DFT results

compound, symmetry, functional, total spin magnetic moment with spin-orbit coupling [μB per formula unit]
Sr₅Au₂Ga, No. 140, r2SCAN, 0.26
Ti₅AlTe₂, No. 140, r2SCAN, 1.04